r²SCAN+rVV10 predicts that tetragonal iron indium selenide (FeIn₂Se₄) (I4̄2m) (for T = 300 K) has a 50% quantile of the κL-weighted phonon frequency distribution of 35 1/cm and a 90% quantile of the κL-weighted phonon frequency distribution of 63 1/cm.
DFT (r2SCAN) predicts that cubic BaSr₃F₈ (Pm3̄m) (for T = 300 K) has a 50% quantile of the κL-weighted phonon frequency distribution of 55 1/cm and a 90% quantile of the κL-weighted phonon frequency distribution of 190 1/cm.